According to DFT-r2SCAN, LiNaGeF6 [P312] has a cell volume (Z = 1) of 106.4 Å³ and a volume per atom of 11.82 Å³.

At the r2SCAN+D3(BJ) level, CaS2 [Cmcm] shows a cell volume of 287.3 Å³ and a number of formula units Z of 4.

According to r2SCAN+U, Sr16Cr7W8SbO48 [P1] has a cell volume of 988.8 Å³ and a number of atoms in the cell of 80.

According to r2SCANh, NaBi7Sc8(BO3)16 [R-3] has a cell volume (hexagonal axes, Z = 3) of 2688 Å³ and a volume per atom of 11.20 Å³.

At the DFT-PBEsol level, alpha-MoB2 shows a cell volume of 25.87 Å³, a number of atoms in the cell of 3 and a volume per atom of 8.624 Å³.

At the MS-PBEl level, Ga2AlNSb2 [P3m1] shows a cell volume of 141.4 Å³, a number of formula units Z of 1 and a volume per atom of 23.57 Å³.

At the PET-OMat-S (machine-learned potential) level, CeAu2Si2 [I4/mmm] shows a cell volume of 193.9 Å³ and a number of formula units Z of 2.

At the DFT-PBE level, NbMnCo2As2 [I-42d] shows a cell volume of 361.9 Å³, a number of atoms in the cell of 24 and a volume per atom of 15.08 Å³.